At the DFT (r2SCAN) level, α-magnesium sesquicarbide shows a unit cell volume of 125.3 Å³ and a number of formula units Z of 2.
According to DFT (r2SCAN), AgBaF6Zn (C2) has a unit cell volume of 302.4 Å³, a number of atoms in the cell of 18 and a volume per atom of 16.80 Å³.